First-principles data

HSE06 run on vacancy-ordered double perovskite cesium hexabromozirconate (space group Fm-3m) finished: unit cell volume = 1384 Å³, number of formula units Z = 4, volume per atom = 38.45 Å³
r2SCAN run on SmTaC2 (space group R-3m) finished: unit cell volume (hexagonal axes, Z = 3) = 165.1 Å³, volume per atom = 13.76 Å³
r2SCAN run on MgBeCd2Te4 (space group Cm) finished: unit cell volume = 503.2 Å³, number of formula units Z = 2
EAM (force field) run on WMo (space group Pmm2) finished: unit cell volume = 126.9 Å³, number of atoms in the cell = 8, volume per atom = 15.86 Å³
PBE run on TiNbSi4 (space group F222) finished: unit cell volume (24 atoms) = 346.9 Å³
PBE run on HfZr2TiO8 (space group I-4) finished: unit cell volume = 269.7 Å³, number of atoms in the cell = 24, volume per atom = 11.24 Å³
r2SCAN run on Cs2AgIn2GaTe6 (space group C2/c) finished: unit cell volume (Z = 8) = 3814 Å³
PBEsol run on CsZn4SbTe3O16 (space group P-1) finished: unit cell volume (50 atoms) = 680.5 Å³
rigid-ion Morse (force field) run on Mg3Zn2O5 (space group R-3m) finished: unit cell volume (hexagonal axes) = 280.0 Å³, number of atoms in the cell = 30
LDA run on CdZnSSe (space group P3m1) finished: unit cell volume = 90.31 Å³, number of formula units Z = 1
PBE run on KZnSb2 (space group P4/nmm) finished: unit cell volume (8 atoms) = 253.4 Å³
r2SCAN run on SnSi3C2Ge2 (space group Cmm2) finished: unit cell volume = 260.4 Å³, number of formula units Z = 2
PBE run on Hf3C2 (space group P63/mmc) finished: unit cell volume (Z = 2) = 153.2 Å³
HSEsol run on GaAl5PAs5 (space group P3m1) finished: unit cell volume (12 atoms) = 264.6 Å³
PET-MAD-S 1.6 (machine-learned potential) run on NbW3 (space group P4/mmm) finished: unit cell volume (Z = 1) = 65.72 Å³, volume per atom = 16.43 Å³
r2SCAN+rVV10 run on Cs2ZnSnS4 (space group C2/c) finished: unit cell volume (Z = 8) = 1900 Å³
r2SCAN run on Rb3K2AuSb2 (space group R-3m) finished: unit cell volume (hexagonal axes) = 930.3 Å³, number of atoms in the cell = 24, volume per atom = 38.76 Å³
r2SCAN+rVV10 run on PdCl2 (palladium dichloride) (space group C2/m) finished: unit cell volume = 135.7 Å³, number of atoms in the cell = 6
HSE06 run on Cs2MgI2Cl2 (space group I4/mmm) finished: unit cell volume = 531.5 Å³, number of formula units Z = 2
r2SCAN run on KN3 (space group R-3m) finished: unit cell volume (hexagonal axes, Z = 3) = 199.8 Å³
PBEsol run on Pd6InSb (space group P-6m2) finished: unit cell volume = 125.6 Å³, number of atoms in the cell = 8
PBEsol run on MgTiZnGa (space group Pmmm) finished: unit cell volume (Z = 1) = 62.97 Å³
r2SCAN+U run on CdVO3 (space group Cmcm) finished: unit cell volume (20 atoms) = 323.8 Å³
PBEsol run on Li2RhScO4 (space group P-3m1) finished: unit cell volume (Z = 1) = 95.97 Å³, volume per atom = 12.00 Å³